Calculated properties

With DFT (r2SCAN), we obtain for CeCuGeH [P-3m1] an energy above hull of 6 meV/atom, a cohesive energy of 4.15 eV/atom, a states at Fermi level of 0.64 per eV per atom, an unenhanced Sommerfeld coefficient of 6.04 mJ/(mol K²) and a density of 7.30 g/cm³.
Calculations on monoclinic Ba3Si2P4 [C2/c, No. 15] with r²SCAN+rVV10 yield a vibrational entropy (50 K) of 40.5 J/(mol K), a vibrational entropy (100 K) of 107.1 J/(mol K), a vibrational entropy (200 K) of 215.1 J/(mol K), a vibrational entropy (298 K) of 292.5 J/(mol K), a vibrational entropy (600 K) of 440.1 J/(mol K) and a vibrational entropy (1000 K) of 553.5 J/(mol K).
With PBEsol+DMFT, we obtain for hexagonal CoGd6Te2 [P-62m, No. 189] (uniaxial strain ε = -2% along [0001]) an electronic heat capacity coefficient γ of 20.088 mJ/(mol K²).
With DFT (r2SCAN), we obtain for tetragonal NiMn2 [I41/amd, No. 141] an energy above hull of 40 meV/atom, a cohesive energy of 3.86 eV/atom, a states at Fermi level of 0.53 per eV per atom, an unenhanced Sommerfeld coefficient of 3.78 mJ/(mol K²) and a density of 7.39 g/cm³.
Calculations on trigonal Sr2BaTe3 [P-3m1, No. 164] with DFT (r2SCAN) yield a lowest optical phonon at the zone centre (negative if imaginary) of 58.96 cm⁻¹, a mean linear thermal expansion coefficient at 300 K of 14.63 10⁻⁶/K, a thermal expansion coefficient across the c axis at 300 K of 14.61 10⁻⁶/K, a thermal expansion coefficient along the c axis at 300 K of 14.68 10⁻⁶/K, a mean Grüneisen parameter at 300 K of 1.434 and a heat capacity at constant pressure at 300 K of 149.94 J/(mol K).
With DFT (r2SCAN), we obtain for monoclinic ZrPu2Li3S6 [C2/m, No. 12] an energy above hull of 37 meV/atom, a cohesive energy of 4.73 eV/atom, a states at Fermi level of 0.40 per eV per atom, an unenhanced Sommerfeld coefficient of 11.4 mJ/(mol K²), a density of 5.37 g/cm³ and a formation energy with spin-orbit coupling of -1.832 eV/atom.
Calculations on hexagonal AlTa2ZrC2 [P63/mmc, No. 194] with DFT (r2SCAN) yield an energy above hull of 6 meV/atom, a cohesive energy of 7.48 eV/atom, a states at Fermi level of 0.24 per eV per atom, an unenhanced Sommerfeld coefficient of 3.30 mJ/(mol K²), a density of 10.02 g/cm³ and a formation energy with spin-orbit coupling of -0.745 eV/atom.
With DFT (r2SCAN), we obtain for monoclinic CsC2N5 [C2/c, No. 15] a vibrational entropy (50 K) of 36.8 J/(mol K), a vibrational entropy (100 K) of 82.4 J/(mol K), a vibrational entropy (200 K) of 141.6 J/(mol K), a vibrational entropy (298 K) of 184.0 J/(mol K), a vibrational entropy (600 K) of 279.2 J/(mol K) and a vibrational entropy (1000 K) of 365.6 J/(mol K).
With DFT (r2SCAN), we obtain for cubic Ti2CoS4 [Fd-3m, No. 227] an energy above hull of 30 meV/atom, a cohesive energy of 5.01 eV/atom, a states at Fermi level of 0.42 per eV per atom, an unenhanced Sommerfeld coefficient of 6.93 mJ/(mol K²) and a density of 3.72 g/cm³.
With DFT (r2SCAN), we obtain for monoclinic GaZn2Fe6 [C2/m, No. 12] an energy above hull of 88 meV/atom, a cohesive energy of 3.73 eV/atom, a states at Fermi level of 0.50 per eV per atom, an unenhanced Sommerfeld coefficient of 10.62 mJ/(mol K²) and a density of 7.98 g/cm³.
With DFT (PBEsol), we obtain for cubic RuMoWV [F-43m, No. 216] a lowest optical phonon at the zone centre (negative if imaginary) of 136.0 cm⁻¹, a mean linear thermal expansion coefficient at 300 K of 6.353 10⁻⁶/K, a mean Grüneisen parameter at 300 K of 1.970, a heat capacity at constant pressure at 300 K of 97.32 J/(mol K) and an entropy at 298.15 K of 127.12 J/(mol K).
With DFT (r2SCAN), we obtain for triclinic SrAgS2O8 [P-1, No. 2] an isochoric heat capacity (50 K) of 54 J/(mol K), an isochoric heat capacity (100 K) of 108 J/(mol K), an isochoric heat capacity (200 K) of 166 J/(mol K), an isochoric heat capacity (298 K) of 202 J/(mol K), an isochoric heat capacity (600 K) of 260 J/(mol K) and an isochoric heat capacity (1000 K) of 283 J/(mol K).